Computed values

- AlCdSbTe [Pmn2₁]: r2SCAN, static, by perturbation theory static powder d_eff 60.47 pm/V, max. static d_eff (all polarizations parallel) 83.23 pm/V